With GGA-PBE, we obtain for wurtzite-derived MgGeN2 a volume of the unit cell of 193.0 Å³ and a number of formula units Z of 4.
With B3LYP, we obtain for L21 Ni2TiIn a volume of the unit cell (Z = 4) of 231.7 Å³.
With revPBE+D3, we obtain for Tl2Cu2SnS4 (space group Ibam) (remark: D3 may have made this false) a volume of the unit cell (Z = 4) of 854.3 Å³ and a volume per atom of 23.73 Å³.
With GGA-PBE, we obtain for Co2HfSi (space group Fm-3m) a volume of the unit cell (16 atoms) of 211.7 Å³.